DFT results

C₁₈H₁₆B₂F₈N₄ [P1̄, triclinic]; r2SCAN+rVV10; nearest neighbours (C–H) 1.08 Å; nearest neighbours (C–N) 1.32 Å; nearest neighbours (B–F) 1.39 Å
MgAg₂F₄ [I4/mmm, tetragonal]; r2SCAN; nearest neighbours (Mg–F) 1.94 Å; nearest neighbours (Ag–F) 2.29 Å
Ir₄SrP₃ [P4/mmm, tetragonal]; r2SCAN; nearest neighbours (Ir–P) 2.32 Å; nearest neighbours (Sr–P) 3.26 Å
OsGaSrO₅ [C2/c, monoclinic]; r2SCAN; nearest neighbours (Ga–O) 1.84 Å; nearest neighbours (Os–O) 1.90 Å; nearest neighbours (Sr–O) 2.51 Å
Zr₅Te₄ [I4/m, tetragonal]; r2SCAN; nearest neighbours (Zr–Te) 2.94 Å
TaHfCAs [P3̄m1, trigonal]; r2SCAN; nearest neighbours (Ta–C) 2.24 Å; nearest neighbours (Hf–C) 2.30 Å; nearest neighbours (Ta–As) 2.65 Å
SrCu5In [I-4m2]; r2SCAN; nearest neighbours (Cu–Cu) 2.45 Å; nearest neighbours (Cu–In) 2.61 Å; nearest neighbours (Sr–Cu) 2.96 Å
Tb₂GeBr₂ [P3̄m1, trigonal]; r2SCAN+rVV10; nearest neighbours (Tb–Ge) 2.87 Å; nearest neighbours (Tb–Br) 2.95 Å
Tl₂CsF₃ [Pmc2₁, orthorhombic]; r2SCAN+rVV10; nearest neighbours (Tl–F) 2.28 Å; nearest neighbours (Cs–F) 2.99 Å
Ru₃FeLa₄As₄O₄ [P4̄2m, tetragonal]; r2SCAN; nearest neighbours (La–O) 2.38 Å; nearest neighbours (Ru–As) 2.41 Å; nearest neighbours (Fe–As) 2.44 Å
Cd₃Se₃O₁₀ [P2₁, monoclinic]; r2SCAN; nearest neighbours (Se–O) 1.64 Å; nearest neighbours (Cd–O) 2.16 Å
Gd₃LaO₄Br₄ [Amm2, orthorhombic]; r2SCAN+rVV10; nearest neighbours (Gd–O) 2.25 Å; nearest neighbours (La–O) 2.35 Å; nearest neighbours (Gd–Br) 3.17 Å